Fe8SbAs2P (#44) / PBEsol+DMFT / Sommerfeld constant 226.1 mJ/(mol K²)
intermetallic PdNi3 (#123), (110) surface, t_film = 7.3 Å / PBEsol+DMFT / Sommerfeld constant 148.44 mJ/(mol K²)
intermetallic La2Au3 (#166) / r2SCAN / distance to the convex hull 59 meV per atom / cohesive energy of the solid 4.46 eV per atom / DOS(EF) 0.85 per eV per atom / γ_band 10.00 mJ/(mol K²) / mass density 10.77 g cm⁻³ / heat of formation with spin-orbit effects included -0.859 eV per atom
intermetallic NbFe2Pt (#123) / r2SCAN / distance to the convex hull 159 meV per atom / cohesive energy of the solid 5.56 eV per atom / DOS(EF) 0.48 per eV per atom / γ_band 4.52 mJ/(mol K²) / mass density 11.97 g cm⁻³ / heat of formation with spin-orbit effects included -0.197 eV per atom
Pd2In (Pnma), (001) surface, 4.1 Å film / PBEsol+DMFT / Sommerfeld constant 2.784 mJ/(mol K²)
Sr5Sn2P6 (strontium tin phosphide) (#55) / r2SCAN+rVV10 / CV at 50 K 99 J/(mol K) / CV at 100 K 203 J/(mol K) / CV at 200 K 282 J/(mol K) / CV at 298 K 303 J/(mol K) / CV at 600 K 318 J/(mol K) / CV at 1000 K 322 J/(mol K)
Ti5Pd4P4 (I4/m) / r2SCAN / distance to the convex hull 16 meV per atom / cohesive energy of the solid 5.13 eV per atom / DOS(EF) 0.58 per eV per atom / γ_band 17.8 mJ/(mol K²) / mass density 6.96 g cm⁻³
La3Zn3Al8 (Immm) / r2SCAN / distance to the convex hull 87 meV per atom / cohesive energy of the solid 3.61 eV per atom / DOS(EF) 0.39 per eV per atom / γ_band 12.9 mJ/(mol K²) / mass density 4.77 g cm⁻³
intermetallic ZrRuNiZn (#47) / PBEsol+DMFT / Sommerfeld constant 1.828 mJ/(mol K²)
Zr3Pd2In (P4/mmm) / PBEsol+DMFT / Sommerfeld constant 10.992 mJ/(mol K²)
intermetallic Ba2Ag5Al5 (#38) / r2SCAN / distance to the convex hull 0.0 meV per atom / cohesive energy of the solid 3.34 eV per atom / DOS(EF) 0.35 per eV per atom / γ_band 9.7 mJ/(mol K²) / mass density 5.94 g cm⁻³
Sc2RhZn (Fm-3m) / r2SCAN / distance to the convex hull 39 meV per atom / cohesive energy of the solid 4.44 eV per atom / DOS(EF) 0.56 per eV per atom / γ_band 5.24 mJ/(mol K²) / mass density 6.14 g cm⁻³